DFT results

formula & space group & theory & Bader partial charge averaged over La sites [e] & Bader partial charge averaged over Sn sites [e] & Bader partial charge averaged over Bi sites [e] & Bader partial charge averaged over O sites [e] \\
\hline
La$_{4}$SnBiO & Cmcm, no. 63 & r2SCAN+rVV10 & 1.30 & -1.99 & -1.77 & -1.43 \\